orthorhombic Cd₄TeSe₃ in Pmm2; the RPA on formation and cohesion (on r2SCAN's orbitals); RPA cohesive energy: 2.35 eV/atom; RPA energy of formation ΔEf: -0.68 eV/atom